First-principles data

Compound  Symmetry  Functional  Result
PbAg₂S₂  P3̄m1  vdW-DF-C09  elastic tensor component C13 58.34 GPa; elastic tensor component C33 93.61 GPa; elastic tensor component C44 32.55 GPa; ν_H 0.370; polycrystalline longitudinal sound velocity 3.650 km s⁻¹; polycrystalline shear wave velocity 1.658 km s⁻¹
HfNbN2  P-6m2  r2SCAN  elastic tensor component C13 148.8 GPa; elastic tensor component C33 609.9 GPa; elastic tensor component C44 141.9 GPa; free-carrier plasma energy averaged over all directions 4.283 eV; free-carrier plasma energy in the ab plane 3.583 eV; ħω_p,c 5.417 eV